Computed values

DFT-r2SCAN predicts that TaV2Si6 (C222) has an elastic constant (C11) of 376 GPa, an elastic constant (C12) of 63.0 GPa, an elastic constant (C13) of 91.1 GPa, an elastic constant (C22) of 405 GPa, an elastic constant (C23) of 77.7 GPa and an elastic constant (C33) of 468 GPa.